Simulation summary

crystal; space group; case; method; result; expt.
In2S; R-3m; -; r2SCAN+rVV10; shortest In–S distance 2.74 Å; -
Na5Fe3F14; P4/mnc; -; r2SCAN+U; "fractional change in magnetic moment per fractional change in volume 0.00; bulk modulus 44.5 GPa"; -
L12 FePd3; Pm-3m; at 5 GPa; DFT-r2SCAN; lowest optical phonon frequency at Γ (imaginary shown as negative) 139.1 cm⁻¹; -
BiCuOS; C2221; -; DFT-HSE06; computed E_gap 1.85 eV; BiCuOS (P4/nmm): band gap = 1.07 eV (approximate)